Computed values

According to r2SCAN meta-GGA, Ga2ZnSc3 (P-3m1, no. 164) has a bulk elastic modulus of 85 GPa. According to PET-OMAD-S (machine-learned potential), SnSi7 (Amm2, no. 38) has a bulk elastic modulus of 79 GPa. According to MACE-MPA-0 (machine-learned potential), Nb7TaN4 (P3m1, no. 156) has a bulk elastic modulus of 246 GPa. At the r2SCAN meta-GGA level, A15 Mo shows a bulk elastic modulus of 268 GPa. Experiment gives Mo (bcc, Im-3m) a bulk modulus of 261 GPa. According to DFT (PBEsol), CdAg6Ge (P4/mmm, no. 123) has a bulk elastic modulus of 109 GPa. According to DFT (PBEsol), AgRh2Sc3 (P4/mmm, no. 123) has a bulk elastic modulus of 121 GPa. According to MACE-MPA-0 (machine-learned potential), Ti2PtCoSi4 (Pm, no. 6) (remark: doubtful: it relaxed to a cell whose proportions differ from the given one's by over 8%) has a bulk elastic modulus of 125 GPa. According to MACE-MPA-0 (machine-learned potential), SbScO3 (R3m) has a bulk elastic modulus of 84 GPa. At the r2SCAN meta-GGA level, WMg3O6 (R-3, no. 148) (no spin) shows a bulk elastic modulus of 149 GPa. According to r2SCAN meta-GGA, CsRb2K(TeO3)2 (P321) has a bulk elastic modulus of 23 GPa. According to r2SCAN meta-GGA, Pd2Mg4Ba (P4_2/mnm, no. 136) has a bulk elastic modulus of 51 GPa. At the r2SCAN meta-GGA level, Ag2B2SeS3 (C2, no. 5) shows a bulk elastic modulus of 90 GPa.